- ordered Hf0.5Ti0.5Si in Amm2, no. 38: SG4 volume of the unit cell 125.4 Å³, number of atoms in the cell 8
- Ta-Mo compound Ta6Mo in C2/m, no. 12: DFT-PBEsol volume of the unit cell 241.9 Å³, number of formula units Z 2, volume per atom 17.28 Å³
- Ba-Bi compound Ba2Bi3 in C2/m, no. 12: DFT-PBEsol volume of the conventional unit cell 375.6 Å³, number of formula units Z 2
- barium vanadium ruthenium oxide (Ba4VRuO8) in P4/mmm, no. 123: PBE+U cell volume V 216.9 Å³, number of formula units Z 1, volume per atom 15.49 Å³